Calculated properties

[r2SCAN shifted to the HSE06 gap] Sr2O2H2ICl (P3m1, trigonal): long-wavelength refractive index = 1.75, electronic contribution to the dielectric constant = 3.07, real refractive index (589 nm) = 1.78, Δn(λ → ∞) = 0.020, birefringence (λ = 589 nm) = 0.019, Abbe number = 36
[r2SCAN+U shifted to the HSE06 gap] Cr2YBa2F11 (P32, trigonal): long-wavelength refractive index = 1.54, electronic contribution to the dielectric constant = 2.37, real refractive index (589 nm) = 1.55, Δn(λ → ∞) = 0.007, birefringence (λ = 589 nm) = 0.007, Abbe number = 76